Within DFT (PBEsol), La2Fe2CoPtB4 (space group C222) is found to have a conventional cell volume (20 atoms) of 273.9 Å³ and a volume per atom of 13.69 Å³.

Within DFT (PBEsol), Ca6ZnAl (space group I4/mmm) is found to have a unit cell volume of 516.6 Å³ and a number of formula units Z of 2.

Within r2SCAN meta-GGA, ZrTiIr4Cu2 (space group P4/mmm) is found to have a unit cell volume of 230.7 Å³ and a number of atoms in the cell of 16.

Within r2SCAN meta-GGA, InAl5 (space group Pmmm) is found to have a unit cell volume (6 atoms) of 106.2 Å³.

BaO (space group I41md) was studied in r²SCANh, where its unit-cell volume equals 161.9 Å³ and its number of formula units Z equals 4.

Mn3CrRu4 (space group Im-3m) was studied in DFT (PBEsol), where its volume of the conventional unit cell equals 204.3 Å³ and its number of atoms in the cell equals 16.

Within HISS, MgRuIn (space group Pmmm) is found to have a cell volume V (3 atoms) of 59.74 Å³.

Al2SiTe (space group I-42d) was studied in HSE06 hybrid DFT, where its unit cell volume equals 422.1 Å³ and its number of atoms in the cell equals 16.

MnPt2Se6 (space group C2/m) was studied in r2SCAN meta-GGA, where its cell volume V (Z = 2) equals 376.0 Å³.

Within r²SCAN+rVV10, MoSe2 (space group R-3m) is found to have a unit cell volume (hexagonal axes) of 182.1 Å³, a number of formula units Z of 3 and a volume per atom of 20.24 Å³.

Within PET-MAD-S 1.6 (machine-learned potential), HgZn3Se4 (space group Cm) is found to have a conventional cell volume of 390.6 Å³, a number of atoms in the cell of 16 and a volume per atom of 24.41 Å³.

1T-PdS2 (space group P-3m1) was studied in r2SCAN meta-GGA, where its volume of the conventional unit cell (3 atoms) equals 59.37 Å³ and its volume per atom equals 19.79 Å³.